Calculated properties

compound	space group	functional	result
Mg2CdAg3	P-3m1	PET-MAD-S 1.6 (machine-learned potential)	conventional cell volume 109.1 Å³; number of formula units Z 1
MoWN2	P-6m2, hexagonal	hybrid DFT (HSE06)	unit cell volume 39.87 Å³; number of formula units Z 1; volume per atom 9.967 Å³
RuSe4	C2/m, monoclinic	PET-OMat-S (machine-learned potential)	unit cell volume (10 atoms) 214.7 Å³
Zn2Pd3O8	C2/m, monoclinic	MACE-MPA-0 (machine-learned potential)	unit cell volume 305.9 Å³; number of atoms in the cell 26
BAlP2	R3m	PET-OMat-S (machine-learned potential)	volume of the conventional unit cell (hexagonal axes) 194.0 Å³; number of formula units Z 3
CrNa2PN4	I-4, tetragonal	DFT (r2SCAN)	unit cell volume 194.1 Å³; number of formula units Z 2
Ga3NAs2	I-4m2, tetragonal	PET-OMat-S (machine-learned potential)	unit-cell volume 229.6 Å³; number of atoms in the cell 12
LiZrGe	P4/nmm	DFT (r2SCAN)	conventional cell volume (Z = 2) 105.5 Å³
SnGe	F-43m, cubic	LAK	cell volume V 245.4 Å³; number of formula units Z 4
HgCu2GeSe2Te2	P1, triclinic	DFT (r2SCAN)	cell volume V 414.7 Å³; number of atoms in the cell 16
Li4SnS4	Pnma	DFT (r2SCAN)	volume of the unit cell (36 atoms) 713.9 Å³
Ta2PbO6	Amm2, orthorhombic	r²SCAN+rVV10	volume of the unit cell 248.4 Å³; number of formula units Z 2
Au2Tm	I4/mmm, tetragonal	LAK	unit-cell volume 128.0 Å³; number of formula units Z 2
Sn2Fe3Nb2	R3m, rhombohedral	hybrid DFT (HSE06)	volume of the conventional unit cell (hexagonal axes) 319.9 Å³; number of formula units Z 3; volume per atom 15.23 Å³
Pd3Pt6ScY2	C2/m, monoclinic	HISS	conventional cell volume (Z = 2) 398.3 Å³
GaBNAs	Pmc21, orthorhombic	BEEF-vdW	unit cell volume 105.8 Å³; number of formula units Z 2